Q: What does r²SCAN give for Gd25Rh53 (space group P-3m1)?
A: The unit cell volume is 1378 Å³ and the number of atoms in the cell is 78.

Task: estimate the r2SCAN+rVV10 result for Lu2HfSnS6 (space group R3).
Answer: unit cell volume (hexagonal axes) 704.4 Å³ and number of atoms in the cell 30

Q: What does MACE-MPA-0 (machine-learned potential) give for Mn2Pd4MgBi (space group C2/m)?
A: The unit cell volume (16 atoms) is 270.6 Å³ and the volume per atom is 16.91 Å³.

Task: estimate the BEEF-vdW result for Co3Pd (space group P-6m2).
Answer: unit cell volume 49.50 Å³ and number of atoms in the cell 4